We ran r2SCAN on ScPd7P2 in I4/mmm (remark: metallic, and in good metals electrons carry most of the heat) and found that its bulk over shear modulus is 3.16, its longitudinal sound speed is 5.11 km/s, its transverse sound speed is 2.41 km/s, its mean sound speed is 2.72 km/s, its Debye temperature is 325 K and its minimum lattice thermal conductivity is 0.89 W/(m K). We ran r2SCAN on tinaksite (K<sub>2</sub>NaCa<sub>2</sub>TiSi<sub>7</sub>O<sub>19</sub>(OH)) and found that its bulk over shear modulus is 1.69, its longitudinal sound speed is 6.53 km/s, its transverse sound speed is 3.76 km/s, its mean sound speed is 4.17 km/s, its Debye temperature is 529 K and its minimum lattice thermal conductivity is 1.4 W/(m K).